DFT results

| compound | space group | functional | remark | Pugh's ratio B/G | compressional wave velocity [km s⁻¹] | transverse wave speed c$_{T}$ [km s⁻¹] | mean sound speed [km s⁻¹] | T$_{Debye}$ [K] | minimum phonon thermal conductivity [W m⁻¹ K⁻¹] | experiment |
|---|---|---|---|---|---|---|---|---|---|---|
| cubic SrTiO$_{3}$ | Pm-3m, #221 | r2SCAN meta-GGA | - | 1.55 | 8.31 | 4.89 | 5.42 | 707 | 1.9 | longitudinal speed of sound = 8.029 km/s (perovskite, 298 K, Hill average of single-crystal elastic constants, ultrasonic pulse), transverse speed of sound = 4.77 km/s (perovskite, isotropic aggregate value), Debye temperature = 689.6 K (perovskite, 298 K, from elastic constants, from room-temperature elastic constants) |
| Ta2AuC | P63/mmc | r2SCAN meta-GGA | metallic, and in good metals electrons carry most of the heat | 2.57 | 4.68 | 2.37 | 2.66 | 323 | 0.87 | - |
| Rh1 Sc1 Y2 | Imm2, #44 | r2SCAN meta-GGA | metallic, and in good metals electrons carry most of the heat | 1.80 | 4.41 | 2.49 | 2.77 | 284 | 0.62 | - |
| As3 Ba3 Sc1 | P2$_{1}$/c, #14 | r2SCAN+rVV10 | - | 2.63 | 3.39 | 1.70 | 1.91 | 174 | 0.35 | - |